Computed values

Mn$_2$FeIr$_2$CoGa$_2$ (P-4m2) by DFT-HSE06 (remark: doubtful: the cell's symmetry or starting geometry may have kept it from a lower structure) -> enthalpy of formation -0.41 eV/atom